DFT results

| formula | symmetry | functional | conventional cell volume [Å³] | number of atoms in the cell | volume per atom [Å³] |
|---|---|---|---|---|---|
| Cr2Zn | Cmme, no. 67 | r²SCAN | 162.0 | 12 | 13.50 |